AuPd$_2$Cr (P4/mmm, #123) was studied in DFT-r2SCAN (remark: other calculations of this phase find no net moment), where its net magnetic moment equals 3.66 μB/formula unit.